{"compound": "Y₄PdGa₃ intermetallic", "space_group": "Pmm2, #25", "method": "r2SCAN", "crystallographic density Dx [g cm⁻³]": 5.91, "formation energy ΔEcp relative to the most competing phases [meV/atom]": 48, "energy of cohesion [eV atom⁻¹]": 4.40, "total DOS at the Fermi energy [per eV per atom]": 0.78}
{"compound": "hexagonal Ti₂AlN(0001) deposited on cubic InSb(111)A", "method": "r²SCAN+rVV10", "shortest distance across the interface [Å]": 2.79}
{"compound": "alpha-lead(II) oxide", "space_group": "P4/nmm, #129", "system": "O-site C, in the growth that favours it most", "method": "r²SCAN+rVV10 with HSE06 band edges", "remark": "further charges may be stable", "E_form (EF at midgap) [eV]": 4.27}
{"compound": "francium copper americium bromide Fr₂CuAmBr₆", "space_group": "Fm3̄m, #225", "method": "r²SCAN+rVV10", "saturation magnetic polarisation Js [T]": 0.21, "Fermi-level spin polarization [%]": 100}
{"compound": "As₂Ca₂Fe₂N", "space_group": "C2/m, #12", "method": "r2SCAN", "stiffness coefficient c44 [GPa]": 37.3, "stiffness coefficient c55 [GPa]": 45.1, "stiffness coefficient c66 [GPa]": 37.9, "stiffness coefficient c15 [GPa]": -3.5, "stiffness coefficient c25 [GPa]": 15.2, "stiffness coefficient c35 [GPa]": -8.5}
{"compound": "calcium gallium nitride Ca₆GaN₅", "space_group": "P6₃/mcm, #193", "system": "Ca vacancy, in the growth that favours it most", "method": "r²SCAN with HSE06 band edges", "remark": "further charges may be stable", "E_form at the VBM (q = -2) [eV]": 5.97}
{"compound": "C₈H₁₆Au₂N₈Ni", "space_group": "C2/m, #12", "method": "r²SCAN+rVV10", "bulk modulus K [GPa]": 16}
{"compound": "strontium gallium telluride SrGa₂Te₄", "space_group": "Cccm, #66", "method": "r²SCAN+rVV10", "stiffness coefficient c44 [GPa]": 10.9, "stiffness coefficient c55 [GPa]": 17.0, "stiffness coefficient c66 [GPa]": 21.5}
{"compound": "Ba₂CuO₇Si₂", "space_group": "P4̄2₁m, #113", "method": "r²SCAN and HSE06", "static dielectric constant ε0": 8.6}
{"compound": "NdRu2O5", "space_group": "Pnma", "method": "HSE06", "remark": "4f moments left out", "largest local moment [μB]": 1.12, "saturation magnetic polarisation Js [T]": 0.00, "energetic preference for ferromagnetism over the lowest-lying alternative ordering [meV per magnetic atom]": -48}
{"compound": "calcium manganese fluoride CaMnF₆", "space_group": "R3̄, #148", "system": "-1.5% uniaxial strain along [0001]", "method": "PBEsol", "lowest q = 0 optical phonon frequency ν_opt (minus sign if imaginary) [cm⁻¹]": 69.85}
{"compound": "lithium platinum oxide Li₈PtO₆", "space_group": "R3̄, #148", "system": "at 300 K", "method": "r2SCAN", "median mean free path Λ of thermal energy carriers [nm]": 27, "median group velocity vg of the heat carriers [km s⁻¹]": 3.7, "median lifetime of heat-carrying phonons [ps]": 6.5}
{"compound": "Ba₃Pd₃Au intermetallic", "space_group": "C2/m, #12", "method": "r2SCAN", "5p orbital population per Ba atom (occupied states)": 6.0, "barium 5p band centre (filled states only, Fermi level at zero) [eV]": -13.75, "4d orbital population per Pd atom (occupied states)": 9.7, "palladium 4d band centre (filled states only, Fermi level at zero) [eV]": -2.32, "5d orbital population per Au atom (occupied states)": 9.8, "gold 5d band centre (filled states only, Fermi level at zero) [eV]": -4.53}
{"compound": "francium lithium fluoride Fr₃LiF₄", "space_group": "C2/m, #12", "method": "r2SCAN", "zz component of the Li electric-field-gradient tensor in its principal axis system [×10²¹ V/m²]": -0.057, "EFG asymmetry (Li)": 1, "size of the Li NMR quadrupolar coupling CQ [MHz]": 0.055, "highest Li NQR frequency [MHz]": 0.032}
{"compound": "Pt₂S₃Se₃Ta", "space_group": "P3m1, #156", "method": "rVV10", "elastic modulus C33 [GPa]": 38.24, "elastic modulus C44 [GPa]": 17.01, "Poisson's ratio (Voigt–Reuss–Hill average)": 0.261}
{"compound": "Ba₂RuPtGa₆ intermetallic", "space_group": "R3̄m, #166", "method": "r2SCAN", "λ at the reflectance dip [nm]": 570, "reflectance R(λ_dip) [%]": 48}
{"compound": "lead tin selenide Pb₇SnSe₈", "space_group": "Fm3̄m, #225", "system": "+1% biaxial strain in the (001) plane", "method": "r²SCAN-L", "theoretical bandgap energy [eV]": 0.33}
{"compound": "Y2MgIn3", "space_group": "Fmmm", "method": "r2SCAN", "mean Bader atomic volume of yttrium [Å³]": 19.1, "mean Bader atomic volume of magnesium [Å³]": 8.5, "mean Bader atomic volume of indium [Å³]": 34.5}
{"compound": "titanium vanadium telluride Ti₄VTe₈", "space_group": "R3̄m, #166", "method": "r²SCAN+rVV10", "V-projected spin moment magnitude from a calculation with spin-orbit coupling [μB]": 2.51, "net spin magnetic moment including spin–orbit interaction [μB per formula unit]": 0.79}
{"compound": "Ba₂Zn₃In₅ intermetallic", "space_group": "Ibam, #72", "method": "r2SCAN", "stiffness coefficient c11 [GPa]": 74.8, "stiffness coefficient c12 [GPa]": 35.0, "stiffness coefficient c13 [GPa]": 34.3, "stiffness coefficient c22 [GPa]": 76.1, "stiffness coefficient c23 [GPa]": 21.8, "stiffness coefficient c33 [GPa]": 76.4}
{"compound": "Ti_Ni substitutional defect at the interface between NiGe(001) and Ge(001)", "system": "1.03×10¹⁴ per cm²", "method": "r2SCAN", "remark": "the Fermi level reaches a band edge; an idealized interface; this method failed its lab check", "ΦBn [eV]": 0.36, "valence-band Schottky barrier [eV]": -0.01}
{"compound": "K3MnCrO8", "space_group": "R3m", "system": "interstitial Mn", "method": "HSE06", "remark": "further charges may be stable", "ε(2+/+) − Ev [eV]": 1.10, "Ec − ε(2+/+) [eV]": 0.95}
{"compound": "LaIr2B2C", "space_group": "I4/mmm", "method": "r2SCAN", "average on-site force constant of La [N/m]": 118, "average on-site force constant of Ir [N/m]": 244, "average on-site force constant of B [N/m]": 208, "average on-site force constant of C [N/m]": 313}
{"compound": "O₄SbY", "space_group": "P1̄, #2", "method": "r2SCAN", "4d orbital population per Y atom (occupied states)": 1.1, "barycentre of the filled part of the Y 4d band referenced to the valence band edge Ev [eV]": -2.26, "5s orbital population per Sb atom (occupied states)": 0.7, "barycentre of the filled part of the Sb 5s band referenced to the valence band edge Ev [eV]": -7.77, "5p orbital population per Sb atom (occupied states)": 1.1, "barycentre of the filled part of the Sb 5p band referenced to the valence band edge Ev [eV]": -4.38}